α-FeSi2 on a Si(111) substrate, with interfacial Se was studied in r2SCAN, where its interfacial energy σ equals 1.33 J/m^2.

Pd2Ge on InGaAs2(001) was studied in r2SCAN, where its interfacial energy σ equals 0.97 J/m^2.

Au on a ZnO(10-10) substrate was studied in r2SCAN, where its interfacial energy σ equals 1.25 J/m^2.

CuAl2 on an AlN(10-10) substrate was studied in r2SCAN, where its interfacial energy σ equals 1.54 J/m^2.

Within r2SCAN, Ir2Si on a Si(111) substrate, with interfacial Sr is found to have an interfacial energy σ of -0.66 J/m^2.

C49-TiSi2 on Si(111) was studied in r2SCAN, where its interfacial energy σ equals 1.38 J/m^2.

Within r2SCAN, V on InP(110) is found to have an interfacial energy σ of -0.752 J/m^2.

Within r2SCAN, GdSi on Si(001), with segregated Ba is found to have an interfacial energy σ of 0.61 J/m^2.